First-principles data

YAu2GaAl [P4/nmm, #129], (100) slab, YAu2GaAl termination above YAu2GaAl by r2SCAN -> mean of the two principal surface stresses (tension positive) 1.0 N/m
Sc5In2Te2 [Cmce, #64], (001) slab, 2 Sc termination above In by r2SCAN -> mean of the two principal surface stresses (tension positive) 0.2 N/m
TaNb4Se2S2 [C2/m], (001) surface, ending in Se over Nb by r2SCAN -> mean of the two principal surface stresses (tension positive) -1.2 N/m
Sb3Se4 [C2/m, #12], (20-1) slab, Se termination above Sb, Se and Sb by r²SCAN+rVV10 -> mean of the two principal surface stresses (tension positive) 0.3 N/m
AgFeV2O7 [P-1], (001) surface, ending in O over Ag by r²SCAN+U -> mean of the two principal surface stresses (tension positive) 0.2 N/m
NdNi2Sn2 [P4/nmm, #129], (101) slab, Nd termination above NiSn by r2SCAN -> mean of the two principal surface stresses (tension positive) 1.6 N/m
SrAg2Al5 [Immm, #71], (100) slab, SrAg2Al5 termination above SrAg2Al5 by r2SCAN -> mean of the two principal surface stresses (tension positive) 1.7 N/m
UPdGe [Pnma, #62], (100) slab, U termination above PdGe by r2SCAN -> mean of the two principal surface stresses (tension positive) 0.0 N/m